Computed values

LaZnGa (P63/mmc), neutral Ga vacancy, Ga-rich | r²SCAN (remark: Another defect let the crystal relax to a form that is 20 meV per atom lower, so the crystal is unstable at 0 K, and these numbers are for the undistorted form) | defect formation energy (no ionic relaxation) 2.32 eV
K<sub>3</sub>LiMn<sub>2</sub>Cl<sub>9</sub> (#164) | r2SCAN+U | saturation magnetisation μ_0M_s 0.29 T | electron spin polarisation at ε<sub>F</sub> 100 %
LaYV2O8 (I-4m2), at 3 GPa | GGA-PBEsol (remark: without LO-TO splitting) | top zone-centre optical mode 910 cm^-1
UNi<sub>2</sub>Ge<sub>2</sub> (#139), (001) surface, Ge termination above 2 Ni | r²SCAN | WF 4.7 eV
Ba<sub>2</sub>NiOsO<sub>6</sub> (#164) | r²SCAN | Curie–Weiss temperature 155 K
MgSi (Cmcm) | r²SCAN | ρ × λ (worst axis) 17.6 ×10⁻¹⁶ Ω m²
FeNi<sub>4</sub>Zn<sub>3</sub> (#123), +2% biaxial strain in the (001) plane | GGA-PBEsol | calculated VBM–CBM gap 0.0 eV
amorphous W<sub>0.76</sub>P<sub>0.24</sub> alloy | r²SCAN (remark: a learned potential made the glass; this method failed its lab check) | total thermal conductivity (T = 100 K) 1.81 W/m-K | total thermal conductivity (T = 150 K) 2.56 W/m-K | total thermal conductivity (T = 200 K) 3.28 W/m-K | total thermal conductivity (T = 250 K) 3.99 W/m-K | total thermal conductivity (T = 400 K) 6.17 W/m-K | total thermal conductivity (T = 500 K) 7.67 W/m-K
U<sub>2</sub>Mo<sub>3</sub>Si<sub>4</sub> (#14), (001) surface, half a plane of Mo termination above 2 Si, U, Mo, U, 2 Si, 2 Mo and 2 Si | r²SCAN | Δz of surface Mo (positive away from the slab center) -0.56 Å
TiPd5Au4 (C2/m) | r²SCAN | principal EFG component V<sub>zz</sub> at the Ti site 1.74 ×10²¹ V/m² | η of the EFG at Ti 0.18 | Ti quadrupolar coupling constant C<sub>Q</sub> (absolute value) 10.4 MHz | highest Ti NQR frequency 2.21 MHz
KAg<sub>2</sub>TlSe<sub>2</sub> (#164) | TPSSh | calculated VBM–CBM gap 0.7 eV
Sc2TeSe2 (Immm) | PBEsol, with HSE06's band energies | relative contribution of acoustic phonons to the resistivity for conduction electrons, to the nearest 5 per cent 5 % | momentum relaxation time τ<sub>m</sub> of electrons 19 fs | μ<sub>n</sub> from full matrix elements, maximum over axes 86 cm²/(V s) | n-type Seebeck coefficient magnitude predicted by that model for 10¹⁸ carriers/cm³ 470 μV K⁻¹ | electron density-of-states effective mass (HSE06) 1.25 m₀ | acoustic-phonon contribution to the hole resistivity, to the nearest 5% 5 %